First-principles data

## triclinic copper(II) monofluorophosphate (P-1)
r2SCAN, with a whole hole results
absorption cross-section at the first O K-edge peak with a full core hole: 0.138 Mb
photon energy of the first O K-edge NEXAFS peak (FCH): 530.87 eV
first-inflection energy of the oxygen K absorption edge with a full 1s core hole: 530.2 eV
photon energy of the most intense O 1s NEXAFS resonance with a full core hole: 538.0 eV